Calculated properties

formula	space group	method	remark	result
hexagonal cesium magnesium chloride	P6_3/mmc, #194	DFT (PBEsol)	-	conventional cell volume (Z = 2) 276.4 Å³
NdSiS3	P2_1/c, #14	HSE06 hybrid DFT	-	unit-cell volume 450.6 Å³; number of formula units Z 4; volume per atom 22.53 Å³
ThMgSbN	P4/nmm	r2SCAN meta-GGA	-	unit cell volume 179.8 Å³; number of atoms in the cell 8
BaRh3Cd2	P6/mmm, #191	r2SCAN+SOC	-	unit-cell volume (6 atoms) 123.0 Å³
NaBaTa2O6	Fm-3m, #225	r2SCAN meta-GGA	-	conventional cell volume (40 atoms) 520.8 Å³
W2Nb2Ge3Si5	P4mm, #99	vdW-DF3-opt1	-	conventional cell volume 175.7 Å³; number of atoms in the cell 12; volume per atom 14.64 Å³
cubic boron phosphide	-	DFT (PBEsol)	-	unit cell volume (Z = 4) 92.42 Å³
TiVAs	P4/nmm, #129	SOGGA	-	cell volume 91.05 Å³; number of atoms in the cell 6
LuScCu2O2Te2	P4mm	r2SCAN meta-GGA	-	cell volume (8 atoms) 139.1 Å³
IrIn2	I4/mcm, #140	PET-OMat-S (machine-learned potential)	-	unit-cell volume (12 atoms) 251.0 Å³
La2SbAs	R-3m, #166	rMS-RPBEl	-	unit-cell volume (hexagonal axes) 386.5 Å³; number of formula units Z 3
gold	-	DFT (PBEsol)	-	volume of the unit cell (4 atoms) 68.03 Å³
YC	R-3m	HSE03	-	unit cell volume (hexagonal axes, 12 atoms) 196.6 Å³; volume per atom 16.38 Å³
Ba2Mn2Cu5Ge2As2	I4/mmm, #139	r2SCAN meta-GGA	-	cell volume V 537.2 Å³; number of formula units Z 2; volume per atom 20.66 Å³
NaAlPb2O6	R3, #146	HSE06 hybrid DFT	-	unit cell volume (hexagonal axes) 362.8 Å³; number of atoms in the cell 30; volume per atom 12.09 Å³
Ca2ZnTeO6	R-3, #148	r2SCAN meta-GGA	-	cell volume (hexagonal axes) 355.5 Å³; number of formula units Z 3
Li4PdH5	I4/m, #87	r2SCAN meta-GGA	-	volume of the unit cell (Z = 2) 160.0 Å³
Cs4H4Se3SO16	P1	MACE-MPA-0 (machine-learned potential)	-	conventional cell volume (Z = 1) 524.9 Å³
CoPt2Ni	Cmmm, #65	PET-OMat-S (machine-learned potential)	not the ground state	cell volume V (Z = 2) 107.0 Å³; volume per atom 13.37 Å³
B2Te5	I4/m, #87	MACE-MPA-0 (machine-learned potential)	-	volume of the unit cell (Z = 2) 406.9 Å³; volume per atom 29.07 Å³
Ge2Sb2Te3S2	Cm, #8	MACE-MPA-0 (machine-learned potential)	-	conventional cell volume 536.0 Å³; number of atoms in the cell 18; volume per atom 29.78 Å³
ScHfTi2N4	C2/m, #12	r2SCAN meta-GGA	-	cell volume V 335.0 Å³; number of atoms in the cell 32
Hf4Ta3MoGe4	Pm, #6	r2SCAN meta-GGA	-	cell volume V 213.3 Å³; number of formula units Z 1
Ca4Pt2Zn3	C2/m, #12	r2SCAN meta-GGA	-	cell volume V (Z = 2) 425.0 Å³